| formula | symmetry | system | theory | remark | result |
|---|---|---|---|---|---|
| LaPt3Cu2 | P6/mmm | - | DFT-r2SCAN | - | density 13.60 g/cm^3; avg. NN distance rNN 2.664 Å; length of lattice vector a 5.428 Å; c-axis lattice parameter 4.075 Å; mean distance between the platinum site and the 8 closest atoms 2.642 Å |
| AlN(0001)/CuS2 interface | - | - | DFT-r2SCAN | - | specific interface energy γi 1.19 J m-2 |
| ZrTi2InB | P4/mmm | - | DFT-HSE06 | - | softest optical mode frequency at q = 0 (negative if unstable) 118.7 cm^-1 |
| K3TlU2Te6 | C2/m | - | r2SCAN+rVV10 | - | calculated band gap 0.49 eV |
| LiGaAs2O7 | C2 | electron carriers | r2SCAN with spin–orbit coupling | - | max. power factor/τ (T = 300 K) 2.6 ×10¹⁰ W/(m K² s); max. power factor/τ (T = 600 K) 7.1 ×10¹⁰ W/(m K² s); max. power factor/τ (T = 900 K) 13 ×10¹⁰ W/(m K² s) |
| VRuSi | P63/mmc | - | DFT-HSE06 | - | calculated band gap 0.00 eV |
| Cu2AuGa2 | C2/m | - | DFT-r2SCAN | - | Cu 3d orbital occupancy per atom 9.7; copper 3d band centre (filled states only, Fermi level at zero) -3.37 eV; Au 5d orbital occupancy per atom 9.6; gold 5d band centre (filled states only, Fermi level at zero) -5.00 eV; Ga 4s orbital occupancy per atom 1.3; gallium 4s band centre (filled states only, Fermi level at zero) -6.58 eV |
| zinc-blende CdTe | F-43m | P on Te's site next to a vacancy of Te | DFT-r2SCAN | the host may rearrange around P_Te–v_Te(-1) | ε(+1/-1) − Ev 1.00 eV |
| Ba3TeO6 | P21/c | - | DFT-r2SCAN | - | Pugh's ratio B/G 3.20; longitudinal sound velocity vL 4.79 km/s; transverse wave speed cT 2.25 km/s; average sound speed v_avg 2.53 km/s; θD 292 K; lower limit of lattice thermal conductivity 0.78 W/m-K |
| Cs2Na2ZnAs2 | R-3m | - | r2SCAN+rVV10 | - | principal EFG component Vzz at the As site 4.59 ×10²¹ V/m²; (Vxx − Vyy)/Vzz at the As site 0.00; As NQCC (absolute value) 34.5 MHz; position of the highest-frequency peak in the arsenic NQR spectrum 17.3 MHz |
| wurtzite-derived Zn2PN3(100) with a rhombohedral PdCoO2(0001) overlayer | - | - | r2SCAN+rVV10 | - | shortest interfacial contact distance 2.12 Å; interface dipole Δ 0.447 eV |
| ZnNiF5 | P21/c | - | r2SCAN+U | - | elastic stiffness C44 29.7 GPa; elastic stiffness C55 34.8 GPa; elastic stiffness C66 76.5 GPa; elastic stiffness C15 1.6 GPa; elastic stiffness C25 3.7 GPa; elastic stiffness C35 -11.2 GPa |